Task: estimate the r2SCAN result for Ti₂CoRh (No. 123).
Answer: Co quadrupolar coupling magnitude 16.0 MHz, highest-frequency Co NQR line 3.43 MHz, Rh-site V_zz -2.80 ×10²¹ V/m² and quadrupole asymmetry parameter for rhodium 0.00

Task: estimate the r2SCAN result for BaPtCu (No. 187).
Answer: Cu quadrupolar coupling magnitude 33.8 MHz and highest-frequency Cu NQR line 16.9 MHz

Task: estimate the r2SCAN result for TiVB₂ (No. 38).
Answer: V quadrupolar coupling magnitude 2.27 MHz and highest-frequency V NQR line 0.487 MHz

Q: What does r²SCAN+rVV10 give for KCeZnSe₃ (No. 63)?
A: The Zn quadrupolar coupling magnitude is 12.4 MHz and the highest-frequency Zn NQR line is 3.68 MHz.

Task: estimate the r²SCAN+rVV10 result for Cs2OsBrCl5 (I4mm).
Answer: Br quadrupolar coupling magnitude 276 MHz and highest-frequency Br NQR line 138 MHz

Q: What does r2SCAN give for ScRu₂Si₂ (No. 139)?
A: The Ru quadrupolar coupling magnitude is 83.5 MHz, the highest-frequency Ru NQR line is 25.1 MHz, the Si-site V_zz is 1.33 ×10²¹ V/m² and the quadrupole asymmetry parameter for silicon is 0.00.

Q: What does r²SCAN+rVV10 give for K₂CaCl₄ (No. 55)?
A: The Ca quadrupolar coupling magnitude is 1.90 MHz and the highest-frequency Ca NQR line is 0.370 MHz.

Task: estimate the r²SCAN+rVV10 result for CsDyS₂ (No. 166).
Answer: S quadrupolar coupling magnitude 0.396 MHz and highest-frequency S NQR line 0.198 MHz